First-principles data

Tl$_{2}$WOCl$_{5}$ (I4mm) / r²SCAN+U+rVV10 / ΔE$_{hull}$: 14 meV per atom / ρ: 5.80 g/cc
Nd$_{3}$O$_{3}$(PO$_{4}$) (C2/m) / r²SCAN (remark: 4f levels left out) / ΔE$_{hull}$: 0.0 meV per atom / ρ: 5.67 g/cc
KBPO$_{4}$F (Cc) / r²SCAN / ΔE$_{hull}$: 0.0 meV per atom / cohesive energy per atom: 5.50 eV/atom / ρ: 2.64 g/cc
Fr$_{2}$KEuBr$_{6}$ (Fm$\bar{3}$m) / r²SCAN+rVV10 / ΔE$_{hull}$: 19 meV per atom / ρ: 4.56 g/cc / ΔH$_{f}$ (incl. SOC): -1.956 eV/atom
Na$_{3}$PuV$_{2}$S$_{6}$ (C2/m) / r²SCAN / ΔE$_{hull}$: 3 meV per atom / cohesive energy per atom: 4.32 eV/atom / ρ: 4.28 g/cc / ΔH$_{f}$ (incl. SOC): -1.535 eV/atom
K$_{4}$BaBr$_{6}$ (Cmcm) / r²SCAN+rVV10 / ΔE$_{hull}$: 30 meV per atom / cohesive energy per atom: 3.45 eV/atom / ρ: 3.28 g/cc
K$_{14}$In$_{4}$O$_{13}$ (P2$_{1}$/c) / r²SCAN / ΔE$_{hull}$: 5 meV per atom / cohesive energy per atom: 3.42 eV/atom / ρ: 3.16 g/cc
Eu5SiO4Cl6 (C2/c) / r²SCAN / ΔE$_{hull}$: 0.0 meV per atom / cohesive energy per atom: 5.15 eV/atom / ρ: 5.27 g/cc
CaCdCl$_{4}$ (P2/m) / r²SCAN+rVV10 / ΔE$_{hull}$: 29 meV per atom / cohesive energy per atom: 3.55 eV/atom / ρ: 3.12 g/cc
Cs3Ga2F9 (P63/mmc) / r²SCAN / ΔE$_{hull}$: 0.0 meV per atom / cohesive energy per atom: 4.16 eV/atom / ρ: 4.65 g/cc
TaFePt$_{6}$ (P4/mmm) / r²SCAN / ΔE$_{hull}$: 0.0 meV per atom / cohesive energy per atom: 6.39 eV/atom / ρ: 19.27 g/cc / ΔH$_{f}$ (incl. SOC): -0.532 eV/atom
Cs$_{2}$LiVI$_{6}$ (C2/m) / r²SCAN+U+rVV10 / ΔE$_{hull}$: 0.0 meV per atom / ρ: 4.68 g/cc / ΔH$_{f}$ (incl. SOC): -1.243 eV/atom